Computed values

When tetragonal Li2UPd5 in #139 is calculated with r²SCAN, the ρλ figure of merit along the worst transport axis is 37.6 ×10⁻¹⁶ Ω m².
When PdGeSi in P4/nmm is calculated with MS-B86bl, the N(E) within ~0.2 eV of EF is 0.316 states/eV per atom.
We ran r²SCAN on tetragonal Ca2YMg3 in #123 and found that its CIELAB lightness L* is 78, its CIELAB a* is 2, its CIELAB b* (+ yellow, − blue) is 2 and its CIELAB chroma C* is 3.
We ran GW (G0W0@r²SCAN) on orthorhombic SrLaCuSeS2 in #63 and found that its Z factor at the conduction band edge is 0.79.
We ran r²SCAN+U on monoclinic FeHf(SO4)3 in #9 (remark: has imaginary modes; without LO-TO splitting) and found that its top zone-centre optical mode is 1359 1/cm.
We ran r²SCAN and HSE06 on hexagonal La3MnFeS7 in #173 and found that its static εr is 19.
We ran r²SCAN on the (10-11) surface plane of rhombohedral Nb2Zn3Al in #166 (top layer Nb, then Zn and, on the other side, top layer Zn2Al, then Nb) and found that its average surface energy is 2.09 J m⁻² and its mean surface stress (fxx + fyy)/2 (tension positive) is 2.0 N/m.
When orthorhombic SnB2S4 in #66 is calculated with HSE06, the theoretical Eg (direct) is 2.49 eV.
When rhombohedral CaC6 in #166 is calculated with r²SCAN, the formation enthalpy is -0.1 eV atom⁻¹.
We ran r²SCAN on orthorhombic Ca4AgAuN in #63 and found that its reflectance at 450 nm is 22 %, its reflectance at 550 nm is 55 %, its reflectance at 633 nm is 34 % and its reflectance at 650 nm is 40 %.
When electron transport in orthorhombic C3H4AgN3 in #33 is calculated with r²SCAN + spin-orbit coupling, the maximum power factor divided by relaxation time at 300 K is 13 ×10¹⁰ W/(m K² s), the maximum power factor divided by relaxation time at 600 K is 27 ×10¹⁰ W/(m K² s) and the maximum power factor divided by relaxation time at 900 K is 34 ×10¹⁰ W/(m K² s).
When rhombohedral ordered Cd0.4Hg0.6Te in #160 (under biaxial strain of -1% in the (0001) plane) is calculated with Stillinger-Weber (force field), the lowest optical-branch frequency at the BZ center (negative for an imaginary mode) is 23.57 1/cm.
We ran r²SCAN on trigonal Rb3Li2GaF9 in #164 and found that its N_4s(EF) of Ga in states/(eV·Ga atom) is 0.00, its N_4p(EF) of Ga in states/(eV·Ga atom) is 0.00 and its N_2p(EF) of F in states/(eV·F atom) is 0.38.
We ran r²SCAN on the (110) surface plane of tetragonal Cr7MnSi16 in #123 and found that its surface energy per unit area is 1.9 J m⁻².
We ran Meep, on r²SCAN+U with the gap of HSE06 on tetragonal Bi2NiO6 in #136 and found that its wire-grid polarizer extinction ratio at 365 nm is 9.9 dB and its wire-grid transmittance T at λ = 365 nm is 75 %.
When rhombohedral CaY2ZrO6 in #146 is calculated with r²SCAN, the position of the strongest Raman peak is 496 1/cm, the area percentage of the strongest Raman peak is 26, the scattering efficiency of the most intense Raman band is 78 ×10⁻⁹ per cm per sr, the total Raman scattering efficiency S is 300 ×10⁻⁹ per cm per sr and the directionally averaged high-frequency permittivity is 3.87.